Computed values

With AFQMC on cohesion (against r2SCAN), we obtain for AlSiCN (Pmn21) an AFQMC correction to the cohesive energy of 0.03 eV per atom.
With AFQMC on cohesion (against r2SCAN), we obtain for ZnGaPS (R3m) an AFQMC correction to the cohesive energy of 0.07 eV per atom.